Computed values

Fe2MnGa (#139) / r2SCAN meta-GGA / density 7.69 g/cm³ / energy relative to competing phases 81 meV per atom / cohesive energy (E_coh) 3.90 eV/atom / D(E_F) 0.84 per eV per atom
CsAlF3 (#225) / r2SCAN meta-GGA / density 4.09 g/cm³ / energy relative to competing phases 310 meV per atom / cohesive energy (E_coh) 4.41 eV/atom